NaGeTaS₅ [No. 2] | r2SCAN+rVV10 | volume of the unit cell (16 atoms): 369.0 Å³
YRhTeO₆ [No. 163] | r²SCAN | volume of the unit cell: 225.7 Å³ | number of atoms in the cell: 18
Sr2K2NiO2Te2 [I4/mmm] | MACE-MPA-0 (machine-learned potential) (remark: not the ground state) | cell volume (Z = 2): 460.9 Å³ | volume per atom: 25.61 Å³
zinc tin oxide (Zn₂SnO₄) [No. 121] | r²SCAN | cell volume V: 199.3 Å³ | number of formula units Z: 2 | volume per atom: 14.24 Å³
WNi4 [I4/m] | MEAM (force field) | volume of the unit cell: 116.6 Å³ | number of formula units Z: 2
In₂Al₂P₃Sb [No. 25] | GFN1-xTB (tight binding) | unit-cell volume: 197.7 Å³ | number of atoms in the cell: 8
Heusler Rh2MnGe [Fm-3m] | r²SCAN | cell volume V (Z = 4): 220.2 Å³
iron ruthenium aluminum silicide (Fe₂Ru₂AlSi₃) [No. 224] | r²SCAN | unit cell volume (16 atoms): 184.0 Å³ | volume per atom: 11.50 Å³
Hg2BeSSe2 [P3m1] | PET-MAD-S 1.6 (machine-learned potential) | unit-cell volume: 288.9 Å³ | number of formula units Z: 2
Au8Ag [I4/mmm] | r2SCAN+rVV10 | unit cell volume: 312.2 Å³ | number of atoms in the cell: 18
orthorhombic TiNiSi [Pnma] | PBEsol | unit cell volume: 153.6 Å³ | number of formula units Z: 4
BiSbTe₃ [No. 160] | PBE+D3(BJ) | unit cell volume (hexagonal axes, 15 atoms): 486.9 Å³
Zn₄SSe₃ [No. 8] | PBEsol | unit cell volume: 344.4 Å³ | number of formula units Z: 2
TaRu₅ intermetallic [No. 38] | PBEsol | unit cell volume: 168.1 Å³ | number of formula units Z: 2 | volume per atom: 14.00 Å³
hafnium titanium silicide (HfTiSi₂) [No. 123] | LDA | cell volume V: 68.13 Å³ | number of atoms in the cell: 4
potassium iron sulfide (KFeS₂) [No. 14] | r²SCAN | volume of the conventional unit cell: 405.9 Å³ | number of formula units Z: 4 | volume per atom: 25.37 Å³